{"formula": "TaW2ReP4", "sg": "C2, #5", "xc": "r2SCAN meta-GGA", "unit-cell volume [Å³]": 233.9, "number of formula units Z": 2}
{"formula": "CuZr4Se4S4", "sg": "F-43m, #216", "xc": "r2SCAN meta-GGA", "conventional cell volume (Z = 4) [Å³]": 1177, "volume per atom [Å³]": 22.63}
{"formula": "chalcopyrite zinc silicon phosphide", "sg": "I-42d, #122", "xc": "r2SCAN+rVV10", "conventional cell volume (Z = 4) [Å³]": 300.3, "volume per atom [Å³]": 18.77}
{"formula": "TiBiO3", "sg": "Pm-3m, #221", "xc": "PET-OMat-S (machine-learned potential)", "unit cell volume (5 atoms) [Å³]": 62.33}
{"formula": "Ag7Co3", "sg": "C2/m, #12", "xc": "r2SCAN meta-GGA", "cell volume (20 atoms) [Å³]": 310.0}
{"formula": "TiNi2Sn", "sg": "Fm-3m, #225", "xc": "DFT (PBEsol)", "unit-cell volume (Z = 4) [Å³]": 220.3}
{"formula": "K6Mo2O9", "sg": "Fm-3m, #225", "xc": "r2SCAN meta-GGA", "unit cell volume [Å³]": 1398, "number of atoms in the cell": 68, "volume per atom [Å³]": 20.56}
{"formula": "UHfO4", "sg": "R-3m, #166", "xc": "r2SCAN+U", "cell volume V (hexagonal axes) [Å³]": 220.5, "number of formula units Z": 3, "volume per atom [Å³]": 12.25}